Simulation summary

HSE06 gives SrRuTeO6 (P312) (remark: other calculations of this phase find no net moment) a total magnetic moment of 2.00 μB/formula unit.
r2SCAN+rVV10 predicts that Sr2Pt2Si (C2/c) has a total magnetic moment of 0.00 μB/formula unit.
r2SCAN+rVV10 predicts that GdAgMg8Hg22Te32 (Cm) (remark: the magnetic order is undecided) has a total magnetic moment of 7.00 μB/formula unit.
r2SCAN+U predicts that Mo3O6(PO4)2 (C2) has a total magnetic moment of 0.00 μB/formula unit.
r2SCAN predicts that NiPd9Sn2 (P4/mmm) has a total magnetic moment of 2.14 μB/formula unit.
r2SCAN gives NaIn2 (P63/mmc) a total magnetic moment of 0.00 μB/formula unit.
LDA gives NpTe (Fm-3m) (remark: other calculations of this phase find no net moment) a total magnetic moment of 4.25 μB/formula unit.
r2SCAN gives SrTiO3 (R3m) a total magnetic moment of 0.00 μB/formula unit.
TASK gives ScVO2Br2 (Pmm2) (remark: other calculations of this phase find no net moment) a total magnetic moment of 2.00 μB/formula unit.
r2SCAN gives Ti2CoIr2PdAl2 (P-4m2) a total magnetic moment of 0.00 μB/formula unit.
r2SCAN+D4 predicts that Y3C (R-3m) (remark: the magnetic order is undecided) has a total magnetic moment of 0.59 μB/formula unit.
PBEsol gives Ni2O3 (Ia-3) (remark: doubtful: two programs disagree under PBEsol) a total magnetic moment of 0.29 μB/formula unit.
HSE06 gives MgMn2HgTe4 (Pm) (remark: not the ground state) a total magnetic moment of 10.0 μB/formula unit.
PW91 predicts that NiAsO3 (R3c) (remark: not the ground state) has a total magnetic moment of 1.80 μB/formula unit.
HSE06 gives VO2 (Pbca) a total magnetic moment of 1.00 μB/formula unit.
r2SCAN predicts that wurtzite CdO has a total magnetic moment of 0.00 μB/formula unit.
r2SCAN+rVV10 predicts that CaMgSn2S4 (R-3m) has a total magnetic moment of 0.00 μB/formula unit.
r2SCAN+U predicts that NiWSiO6 (I41/amd) has a total magnetic moment of 0.00 μB/formula unit.
PBE+U gives NaCrSi3O8 (Pc) (remark: another spin order may be lower) a total magnetic moment of 3.00 μB/formula unit.
r2SCAN+U gives betaII-Li2MnSiO4 a total magnetic moment of 0.00 μB/formula unit.
optB86b-vdW gives cinnabar-type HgSe (P3221) a total magnetic moment of 0.00 μB/formula unit.
r2SCAN gives Ag2MnTiF8 (I-4) (remark: another spin order may be lower) a total magnetic moment of 5.00 μB/formula unit.
r2SCAN gives tetragonal perovskite SrRuO3 (I4/mcm) a total magnetic moment of 2.04 μB/formula unit.
HSE06 predicts that orthorhombic CaSiN2 has a total magnetic moment of 0.00 μB/formula unit.
r2SCAN predicts that CoNi3Cu4 (Cmm2) (remark: another spin order may be lower) has a total magnetic moment of 3.50 μB/formula unit.
r2SCAN predicts that Fe5Ni2Ir (I4/mmm) has a total magnetic moment of 17.26 μB/formula unit.
r2SCAN+rVV10 predicts that SrSnSb2 (P4/mmm) has a total magnetic moment of 0.00 μB/formula unit.
r2SCAN+rVV10 gives Hg2CdSe3 (Cc) a total magnetic moment of 0.00 μB/formula unit.
r2SCAN predicts that Mn3Ga (Pm-3n) (remark: another spin order may be lower) has a total magnetic moment of 11.54 μB/formula unit.
r2SCAN+rVV10 gives Na3VTe4 (I-43m) a total magnetic moment of 0.00 μB/formula unit.
r2SCAN+rVV10 predicts that LiBaPb11 (C2/m) has a total magnetic moment of 0.00 μB/formula unit.
PBE predicts that BaMg2Sb2 (P-3m1) has a total magnetic moment of 0.00 μB/formula unit.